Simulation summary

At the PET-OMAD-S (machine-learned potential) level, BeH2 [P42/mnm, no. 136] shows a volume of the conventional unit cell of 33.41 Å³, a number of atoms in the cell of 6 and a volume per atom of 5.568 Å³.

According to PET-OMat-S (machine-learned potential), MgCd2ZnSe4 [P1, no. 1] has a volume of the conventional unit cell of 440.2 Å³ and a number of formula units Z of 2.

At the DFT (r2SCAN) level, ScIn5O4 [R-3m, no. 166] shows a volume of the conventional unit cell (hexagonal axes, 60 atoms) of 1055 Å³.

At the DFT (r2SCAN) level, ScIrGe [Pnma, no. 62] shows a volume of the conventional unit cell of 199.9 Å³ and a number of formula units Z of 4.

According to r²SCAN+rVV10, CsAgCl2 [Cmcm, no. 63] has a volume of the conventional unit cell (16 atoms) of 463.4 Å³ and a volume per atom of 28.96 Å³.

According to DFT (r2SCAN), LaInSb2 [P4/nmm] has a volume of the conventional unit cell of 240.1 Å³ and a number of atoms in the cell of 8.

According to SevenNet-l3i5 (machine-learned potential), BeMn4Se2Te3 [Cm, no. 8] (remark: not the ground state) has a volume of the conventional unit cell of 555.7 Å³ and a number of formula units Z of 2.

According to DFT (PBE), MgZnGe2O6 [R3] has a volume of the conventional unit cell (hexagonal axes, 30 atoms) of 306.5 Å³.

At the MS2 level, yellow-phase CsPbI3 shows a volume of the conventional unit cell of 923.0 Å³ and a number of atoms in the cell of 20.

At the DFT (r2SCAN) level, Cs2WSiN4 [F-43m, no. 216] shows a volume of the conventional unit cell (32 atoms) of 569.6 Å³ and a volume per atom of 17.80 Å³.

At the MS-B86bl level, Al4NAs2P [R3m, no. 160] shows a volume of the conventional unit cell (hexagonal axes, Z = 3) of 463.6 Å³ and a volume per atom of 19.32 Å³.

According to hybrid DFT (HSE06), chalcopyrite AgAlTe2 has a volume of the conventional unit cell (16 atoms) of 492.8 Å³.